Simulation summary

* KCuAsCl6 in C2: r2SCAN+rVV10 energy above hull (E_hull) 65 meV/atom, atomisation energy per atom 2.91 eV per atom, density 2.70 g/cc
* Na3PSe3S in R3c: r2SCAN energy above hull (E_hull) 0.0 meV/atom, atomisation energy per atom 3.09 eV per atom, density 3.22 g/cc
* Fr2GeAs2 in Ibam: r2SCAN+rVV10 energy above hull (E_hull) 0.0 meV/atom, density 5.89 g/cc, ΔHf (incl. SOC) -0.520 eV per atom
* AmCm3(PO4)4 in Cm: r2SCAN energy above hull (E_hull) 14 meV/atom, atomisation energy per atom 6.13 eV per atom, density 7.27 g/cc, net magnetisation 0.00 μB per formula unit, ΔHf (incl. SOC) -3.097 eV per atom
* CsPu2Cl7 in Cmmm: r2SCAN+U energy above hull (E_hull) 6 meV/atom, density 4.30 g/cc
* CoAsS in P2_13: r2SCAN energy above hull (E_hull) 12 meV/atom, atomisation energy per atom 3.99 eV per atom, density 6.41 g/cc [experimental value: density 6330 kg/m³ (cobaltite)]
* FeCr(PO4)2 in P2_1/m: r2SCAN+U energy above hull (E_hull) 17 meV/atom, density 3.73 g/cc
* Cs2MnSnSe4 in Fddd: r2SCAN+rVV10 energy above hull (E_hull) 5 meV/atom, atomisation energy per atom 3.48 eV per atom, density 4.48 g/cc, ΔHf (incl. SOC) -1.069 eV per atom
* TlFeS2 in C2/m: r2SCAN energy above hull (E_hull) 0.0 meV/atom, atomisation energy per atom 3.74 eV per atom, density 5.49 g/cc, ΔHf (incl. SOC) -0.540 eV per atom [experimental value: TlFeS2 (raguinite): density 6.4 g/cm³]
* CsTlAgCl3 in P21/m: r2SCAN+rVV10 energy above hull (E_hull) 51 meV/atom, atomisation energy per atom 3.07 eV per atom, density 4.45 g/cc, ΔHf (incl. SOC) -1.336 eV per atom
* CdPu4O12 in C2/m: r2SCAN+U energy above hull (E_hull) 167 meV/atom, density 7.66 g/cc
* Fr2CuF8 in I4/mmm: r2SCAN energy above hull (E_hull) 0.0 meV/atom, density 5.50 g/cc, ΔHf (incl. SOC) -1.805 eV per atom
* C14H14INO in P2_1: r2SCAN+rVV10 energy above hull (E_hull) 206 meV/atom, atomisation energy per atom 4.91 eV per atom, density 1.82 g/cc, ΔHf (incl. SOC) -0.076 eV per atom
* LiY(CN2)2 in Pbcn: r2SCAN energy above hull (E_hull) 15 meV/atom, atomisation energy per atom 5.88 eV per atom, density 2.78 g/cc
* Sr2NbN3 in C2/c: r2SCAN energy above hull (E_hull) 96 meV/atom, atomisation energy per atom 5.26 eV per atom, density 4.91 g/cc
* BaRuO3 in P3m1: r2SCAN energy above hull (E_hull) 27 meV/atom, atomisation energy per atom 5.39 eV per atom, density 6.50 g/cc